Computed values

formula	space group	theory	Eg (r2SCANh) [eV]	Eg,dir − Eg (r2SCANh) [eV]
Li2MnCl4	Imma	r²SCANh	4.62	0.08
tetragonal KMnOBr2	P4/mbm, no. 127	r²SCANh	1.36	0.24
briartite (Cu2FeGeS4)	-	r²SCANh	1.65	0.33
RbFeSe2	I-42d	r²SCANh	1.81	0.23
rhombohedral calcium nickel cobalt oxide (CaNiCo3O8)	R-3m, no. 166	r²SCANh	0.66	0.16